First-principles data

When AgAl3As2Se2 (P-4m2) is calculated with HSE06's gap, shifted by Allen-Heine-Cardona theory (r²SCAN) and a learned potential's expansion (of a structure that only it relaxed), the renormalized bandgap at 300 K with phonons from r²SCAN is 1.98 eV.